With LDA, we obtain for monoclinic MgCdZn2Se4 (space group Cm) a unit cell volume of 386.9 Å³ and a number of formula units Z of 2.
Calculations on HgMoO4 (space group I41/a) with r2SCAN+U yield a cell volume V of 311.8 Å³ and a number of atoms in the cell of 24.
With PBEsol, we obtain for cubic ScCuPb (space group F-43m) a cell volume (Z = 4) of 243.9 Å³ and a volume per atom of 20.33 Å³.
Calculations on orthorhombic Cu2ZnAl2 (space group Pmmn) with r2SCAN+rVV10 yield a unit-cell volume of 142.6 Å³ and a number of formula units Z of 2.
With PET-OMAD-S (machine-learned potential), we obtain for VHf2TaC4 (space group R-3m) a volume of the conventional unit cell (hexagonal axes, Z = 3) of 263.1 Å³.
Calculations on orthorhombic Rh5Cu3 (space group Cmmm) with HSE06 yield a unit-cell volume of 209.3 Å³ and a number of atoms in the cell of 16.
Calculations on monoclinic TiCoNi4Al4 (space group Cm) with SevenNet-l3i5 (machine-learned potential) yield a unit cell volume of 243.4 Å³, a number of formula units Z of 2 and a volume per atom of 12.17 Å³.
With r²SCAN, we obtain for orthorhombic Tm2Co2Al (space group Immm) a unit-cell volume of 178.0 Å³ and a number of formula units Z of 2.
With r²SCAN, we obtain for rhombohedral PaHfN2 (space group R-3m) a cell volume V (hexagonal axes, Z = 3) of 157.9 Å³ and a volume per atom of 13.16 Å³.
With PBEsol, we obtain for tetragonal niobium disulfide (NbS2) (space group I4_1/amd) a unit cell volume of 221.2 Å³, a number of formula units Z of 4 and a volume per atom of 18.43 Å³.
With LDA+U, we obtain for L12 TmAl3 a conventional cell volume (Z = 1) of 71.67 Å³ and a volume per atom of 17.92 Å³.
With PBE, we obtain for Ba3AsPO8 (space group R3m) a conventional cell volume (hexagonal axes, Z = 3) of 615.1 Å³.
Calculations on triclinic C20H14N4 (space group P-1) with HSE06+D3 yield a cell volume of 376.1 Å³ and a number of formula units Z of 1.
With r2SCAN+U, we obtain for triclinic Ba3Ni6V2O8(AsO4)4 (space group P1) a unit cell volume of 500.8 Å³, a number of atoms in the cell of 39 and a volume per atom of 12.84 Å³.
With PBEsol, we obtain for TiPtAl5 (space group P4/mmm) a volume of the unit cell (7 atoms) of 113.7 Å³.
With PBE, we obtain for marcasite-type FeSe2 (space group Pnnm) (remark: doubtful) a volume of the unit cell of 99.80 Å³ and a number of atoms in the cell of 6.
With r²SCAN, we obtain for tetragonal Ba2NbO4 (space group I4/mmm) a cell volume V (Z = 2) of 225.2 Å³ and a volume per atom of 16.09 Å³.
With r2SCAN+U, we obtain for triclinic Sr5Np5O18 (space group P-1) a conventional cell volume (Z = 1) of 426.4 Å³.
With r²SCAN, we obtain for orthorhombic lithium arsenate (Li3AsO4) (space group Pmn2_1) a volume of the unit cell (Z = 2) of 165.8 Å³.
Calculations on orthorhombic CrHfSbO6 (space group Pnc2) with r2SCAN+U yield a cell volume (Z = 4) of 404.6 Å³.
Calculations on tetragonal Pb2GaNbO6 (space group P4/mmm) with PBEsol yield a unit-cell volume of 125.1 Å³ and a number of atoms in the cell of 10.
Calculations on monoclinic Mo2Si2O7 (space group C2/m) with r2SCANh yield a conventional cell volume (Z = 2) of 255.4 Å³ and a volume per atom of 11.61 Å³.
Calculations on tetragonal Tl2ZnSiTe4 (space group I-42m) with HSE06 yield a unit-cell volume of 502.2 Å³, a number of formula units Z of 2 and a volume per atom of 31.39 Å³.
Calculations on hexagonal barium selenide (BaSe) (space group P6_3/mmc) with HSE06 yield a conventional cell volume of 147.3 Å³, a number of formula units Z of 2 and a volume per atom of 36.83 Å³.
With r2SCAN+rVV10+SOC, we obtain for Pt2SSeTe2 (space group Cm) a conventional cell volume of 262.8 Å³, a number of formula units Z of 2 and a volume per atom of 21.90 Å³.
With PET-OMAD-S (machine-learned potential), we obtain for Sr4Au4In3Ag (space group P1) a volume of the conventional unit cell (Z = 1) of 305.5 Å³.
With r2SCAN+rVV10, we obtain for monoclinic Mn2GeI6 (space group C2/m) a cell volume V of 617.1 Å³ and a number of atoms in the cell of 18.
Calculations on Cd5SeTe4 (space group I-4) with PET-MAD-S 1.6 (machine-learned potential) yield a cell volume of 677.6 Å³, a number of formula units Z of 2 and a volume per atom of 33.88 Å³.
With SevenNet-l3i5 (machine-learned potential), we obtain for rutile iridium oxide a cell volume (6 atoms) of 65.89 Å³.
With r2SCAN+U, we obtain for monoclinic Lu3BiMo2O12 (space group P2/c) a volume of the unit cell (36 atoms) of 441.7 Å³.
With MACE-MPA-0+D3(BJ) (machine-learned potential), we obtain for 9R-barium manganite (space group R-3m) (remark: not the ground state) a cell volume (hexagonal axes, Z = 9) of 605.7 Å³.
Calculations on orthorhombic InGaNSb (space group Pmm2) with LDA yield a volume of the unit cell (4 atoms) of 81.35 Å³.